r2SCAN meta-GGA run on rhombohedral La3Rh7Cu2 (R-3m) finished: energy above the ground-state hull = 0.0 meV/atom, E_coh = 5.36 eV per atom, D(EF) = 0.64 per eV per atom, band-structure Sommerfeld coefficient γ_band = 18.2 mJ/(mol K²), density = 9.93 g/cm³
PBEsol+DMFT run on Ni2Ge2STe3 (R3m), on the lattice of Pb2Ge2STe3 finished: linear specific heat coefficient γ = 12.984 mJ/(mol K²)
PBEsol+DMFT run on ThCr2Si2-type SrCo2Si2 (I4/mmm) finished: linear specific heat coefficient γ = 5.620 mJ/(mol K²)
r2SCAN, harmonic, at constant volume run on rhombohedral AcGaN (R-3m) finished: lattice specific heat at 298 K in the harmonic approximation (r2SCAN) = 66.9 J/(mol K)
r2SCAN meta-GGA run on rhombohedral CsBi(SeO4)2 (R-3) finished: vibrational entropy at 50 K = 76 J/(mol K), vibrational entropy at 100 K = 152 J/(mol K), vibrational entropy at 200 K = 268 J/(mol K), vibrational entropy at 298 K = 353 J/(mol K), vibrational entropy at 600 K = 530 J/(mol K), vibrational entropy at 1000 K = 674 J/(mol K)
PBEsol+DMFT run on CoCu3 (P-6m2) finished: linear specific heat coefficient γ = 29.820 mJ/(mol K²)
PBEsol+DMFT run on Pd2Te (P63/mmc) finished: linear specific heat coefficient γ = 4.254 mJ/(mol K²)
r2SCAN meta-GGA run on monoclinic Sc6O5 (C2/m) finished: energy above the ground-state hull = 72 meV/atom, E_coh = 6.34 eV per atom, D(EF) = 0.47 per eV per atom, band-structure Sommerfeld coefficient γ_band = 12.3 mJ/(mol K²), density = 4.37 g/cm³
r2SCAN+rVV10 run on rhombohedral Ca2NiRh (R3m) finished: energy above the ground-state hull = 85 meV/atom, E_coh = 3.99 eV per atom, D(EF) = 0.95 per eV per atom, band-structure Sommerfeld coefficient γ_band = 8.96 mJ/(mol K²), density = 3.80 g/cm³
r2SCAN meta-GGA run on Ti2Zn2C (R-3m) finished: energy above the ground-state hull = 109 meV/atom, E_coh = 4.45 eV per atom, D(EF) = 0.38 per eV per atom, band-structure Sommerfeld coefficient γ_band = 4.45 mJ/(mol K²), density = 5.66 g/cm³
PBEsol+DMFT run on monoclinic Nb2Ta (C2/m), uniaxial strain ∥ [100]: +1% finished: linear specific heat coefficient γ = 10.089 mJ/(mol K²)
r2SCAN meta-GGA run on tetragonal Sc5HfZn4 (P4/mmm) finished: energy above the ground-state hull = 27 meV/atom, E_coh = 3.55 eV per atom, D(EF) = 0.82 per eV per atom, band-structure Sommerfeld coefficient γ_band = 19.3 mJ/(mol K²), density = 5.68 g/cm³, ΔHf (incl. SOC) = -0.308 eV per atom
r2SCAN meta-GGA run on orthorhombic ScZrAu (Pnma) finished: energy above the ground-state hull = 57 meV/atom, E_coh = 4.92 eV per atom, D(EF) = 0.37 per eV per atom, band-structure Sommerfeld coefficient γ_band = 2.61 mJ/(mol K²), density = 8.63 g/cm³, ΔHf (incl. SOC) = -0.583 eV per atom
r2SCAN+rVV10 run on triclinic Hg6As2IBr2 (P-1) finished: energy above the ground-state hull = 118 meV/atom, E_coh = 1.50 eV per atom, D(EF) = 0.13 per eV per atom, band-structure Sommerfeld coefficient γ_band = 3.4 mJ/(mol K²), density = 8.01 g/cm³, ΔHf (incl. SOC) = -0.137 eV per atom
r2SCAN meta-GGA run on tetragonal Sc2TaRu5Si2 (P4/mbm) finished: energy above the ground-state hull = 0.0 meV/atom, E_coh = 6.45 eV per atom, D(EF) = 0.42 per eV per atom, band-structure Sommerfeld coefficient γ_band = 9.8 mJ/(mol K²), density = 9.06 g/cm³, ΔHf (incl. SOC) = -0.764 eV per atom
r2SCAN meta-GGA run on YNiZnSi2 (I-4m2) finished: energy above the ground-state hull = 26 meV/atom, E_coh = 4.60 eV per atom, D(EF) = 0.22 per eV per atom, band-structure Sommerfeld coefficient γ_band = 2.55 mJ/(mol K²), density = 5.71 g/cm³